Calculated properties

2H-WS2 (P63/mmc), Tm on W's site, in the growth that favours it most
functional: r²SCAN+rVV10 with HSE06 band edges
remark: further charges may be stable
formation energy with Fermi level at valence band top (charge +1): 4.22 eV
formation energy with Fermi level at valence band top (charge 0): 3.88 eV
formation energy with Fermi level at valence band top (charge -1): 4.10 eV

Au1 O4 Pd2 (I4₁/a)
functional: DFT (r2SCAN)
states at the Fermi level per eV per atom of its element (Pd 4d): 0.32
states at the Fermi level per eV per atom of its element (Au 5d): 0.054
states at the Fermi level per eV per atom of its element (O 2p): 0.11

Mg3ZnS4 (P-43m)
functional: DD-r²SCANH with spin-orbit coupling
excess of the least direct gap over the band gap by DD-r2SCANH: 0.00 eV

Au1 Sn2 (I4/mcm)
functional: DFT (r2SCAN)
electrons per atom (filled shells, Au 5d): 9.6
band centre from the Fermi level (filled shells, Au 5d): -5.04 eV
electrons per atom (filled shells, Sn 5s): 1.7
band centre from the Fermi level (filled shells, Sn 5s): -6.77 eV
electrons per atom (filled shells, Sn 5p): 2.4
band centre from the Fermi level (filled shells, Sn 5p): -3.56 eV

O5 Sb2 (C2/c)
functional: DFT-PBEsol
formation energy: -1.30 eV/atom
measured: formation enthalpy -971.9 kJ/mol, or -1.439 eV/atom (298 K)

Rb1 Ru1 S2 (C2/c)
functional: r²SCAN+rVV10
net magnetic moment: 0.00 μB/atom

RhCo3 (P63/mmc), (0001) surface, 8.1 Å film
functional: PBEsol+DMFT
largest lasting moment of a d shell in the paramagnet: 1.102 μB
largest instantaneous moment of a d shell: 1.746 μB
mass enhancement of the quasiparticles: 2.497

Cs2FeMoS4 (Fddd)
functional: r²SCAN+rVV10 shifted to the HSE06 gap
calculated onset above band gap: 0.02 eV
onset of direct absorption at 10 per μm: 1.91 eV
direct absorption at 589 nm: 5.1 per μm
efficiency of an ideal solar cell 0.5 μm thick by direct absorption: 30.1 %

Fe1 Ga1 In1 N4 Y1 (R3m)
functional: DFT (r2SCAN)
net magnetic moment: 0.00 μB/atom

Ca2 Cu3 Ga4 Ru1 (P4̄m2)
functional: DFT (r2SCAN)
field gradient Vzz (Ca): -0.22 ×10²¹ V/m²
field gradient's asymmetry (Ca): 0.11
quadrupole coupling size (Ca): 0.221 MHz
highest NQR line (Ca): 0.047 MHz

Al1 C2 S1 Ti4 (P6̄m2)
functional: hybrid DFT (HSE06)
remark: without LO-TO splitting
highest zone-center phonon frequency: 652 cm-1

Au4 Pd3 Y1 (Immm)
functional: DFT (r2SCAN)
bulk modulus: 144 GPa

Te4 Ti3 (P6₃/m)
functional: r²SCAN+rVV10
volume: 26.5 Å³/atom

MnSO₄·5H₂O (P1̄)
functional: r²SCAN+U+rVV10
energy above hull: 0.0 meV/atom
density: 2.20 g/cm³
measured: density 2.103 g/cm³ (288 K, specific gravity)

RbNbN2 (Pbca)
functional: DFT (r2SCAN)
volume: 19.4 Å³/atom

Cu1 Mo1 O4 (P1̄)
functional: DFT (r2SCAN)
log moment slope with log volume: -0.04
hydrostatic bulk modulus: 51.6 GPa
measured: Cu1 Mo1 O4 (α, P-1): bulk modulus 62 GPa (third-order Birch-Murnaghan fit, B' = 5.1, high-pressure powder XRD)

Mn₀.₂₅Fe₀.₇₅Al₆ (Cmcm), random solid solution
functional: DFT (r2SCAN)
mean sizes of spin moments in atomic spheres (Fe): 0.17 μB
mean sizes of spin moments in atomic spheres (Mn): 1.01 μB

Ce1 Pu2 Rb3 Se6 (C2/m)
functional: r²SCAN+rVV10
sizes of spin moments (with spin-orbit coupling, Ce): 1.02 μB
sizes of spin moments (with spin-orbit coupling, Pu): 4.65 μB
net spin moment (with spin-orbit coupling): 10.69 μB per formula unit

LuBiO4 (C2/c)
functional: DFT (r2SCAN)
formation energy: -2.18 eV/atom

F1 I2 La1 (R3m)
functional: r²SCAN+rVV10
distance to the next valence band: 0.00 eV

Cs2 Se2 Te1 Tl2 (C2/m)
functional: r²SCAN+rVV10 shifted to the HSE06 gap
refractive index at 589 nm (along a): 2.61
refractive index at 589 nm (along b): 2.83
refractive index at 589 nm (perpendicular to the ab plane): 4.30

Hf1 Sn1 Tc1 (I4/mmm)
functional: DFT (r2SCAN)
resistivity times mean free path along worst axis: 108 ×10⁻¹⁶ Ω m²

tetragonal ZrO₂, ruthenium dopant on a zirconium site
functional: hybrid DFT (HSE06)
remark: further charges may be stable
transition level above valence band (0/-1): 2.83 eV
transition level below conduction band (0/-1): 2.88 eV
transition level above valence band (-1/-4): 4.19 eV
transition level below conduction band (-1/-4): 1.52 eV

tetragonal LiYF₄
functional: DFT-PBEsol
longitudinal speed of sound: 5.64 km/s
transverse speed of sound: 2.85 km/s
Debye temperature: 413 K